Simulation summary

With r2SCAN+rVV10, we obtain for tetragonal ordered Hf0.5Ti0.5N in I41/amd, no. 141 (using the HfZrN2 cell parameters) a calculated bandgap energy of 0.0 eV.

Calculations on Ca2GeO4 in P-3m1 with r2SCAN yield a bulk modulus of 88 GPa.

With r2SCAN+rVV10, we obtain for F-43m InAs(100) on P-4m2 InGaAs2(001) [zincblende (100)], fit 4 (remark: not checked against measurements) a valence-band offset (film minus the substrate) of -0.10 eV and a conduction-band offset (film minus the substrate) of -0.30 eV.

Calculations on triclinic C16H15N3O3S in P-1, no. 2 with r2SCAN+rVV10 yield an occupation n_2p per C atom of 2.8, a DOS-weighted average of E − E_VBM over occupied C 2p states of -5.22 eV, an occupation n_1s per H atom of 0.7, a DOS-weighted average of E − E_VBM over occupied H 1s states of -5.97 eV, an occupation n_2p per O atom of 4.6 and a DOS-weighted average of E − E_VBM over occupied O 2p states of -4.14 eV.

With r2SCAN, we obtain for YBi2IrO8 in Cmmm an Ir spin moment magnitude (with SOC) of 0.61 Bohr magnetons.

With r2SCAN, we obtain for orthorhombic BeZnGe2N4 in Pmn21, no. 31 an atomic volume of 10 Å3/atom.

With r2SCAN+U, we obtain for monoclinic CoCu2F9 in C2/m, no. 12 an E_hull of 36 meV per atom and a density ρ of 3.75 g/cm3.

With PBEsol, we obtain for rhombohedral Nb2Ta2SiC2 in R3m, no. 160 (under biaxial strain of +1.2% in the (0001) plane) a calculated bandgap energy of 0.0 eV.

Calculations on monoclinic Zr2Te3 in P21/m, no. 11 with r2SCAN+rVV10 yield an elastic tensor component C44 of 39.8 GPa, an elastic tensor component C55 of 38.0 GPa, an elastic tensor component C66 of 27.3 GPa, an elastic tensor component C15 of -3.1 GPa, an elastic tensor component C25 of 5.2 GPa and an elastic tensor component C35 of 8.8 GPa.

Calculations on orthorhombic PdK2Sb2 in Cmcm, no. 63 with r2SCAN+rVV10 yield an occupation n_5p per Sb atom of 3.8 and a DOS-weighted average of E − E_VBM over occupied Sb 5p states of -1.90 eV.

Calculations on Ti3VN4 in Pm-3m with r2SCAN yield a calculated bandgap energy of 0.0 eV.

Calculations on monoclinic Cd2MgTe3 in Cc, no. 9 with r2SCAN+rVV10 yield an average frequency weighted by the Mg partial VDOS of 229 cm-1, an average frequency weighted by the Cd partial VDOS of 94 cm-1 and an average frequency weighted by the Te partial VDOS of 103 cm-1.

Calculations on orthorhombic PtPd2Sr2 in Immm, no. 71 with r2SCAN yield a Re(ε) at 633 nm of 1.5 and an imaginary part of the relative permittivity at 633 nm of 11.

With r2SCANh, we obtain for monoclinic ordered SrHf0.875Ti0.125N2 in C2/m, no. 12 a density ρ of 8.21 g/cm3 and an energy above the lowest-energy combination of other phases of 55 meV per atom.

Calculations on rhombohedral ZrS2Br12 in R-3m, no. 166 with HSE06 yield a calculated direct gap Eg^dir of 2.71 eV and a calculated band gap with SOC of 2.58 eV.

With HSE06+BSE, we obtain for SnSe2O6 in P21/c a lowest direct exciton binding energy of 0.992 eV, a lowest dipole-allowed exciton energy of 4.353 eV and a refractive index at λ = 589 nm from the Bethe–Salpeter equation of 1.942.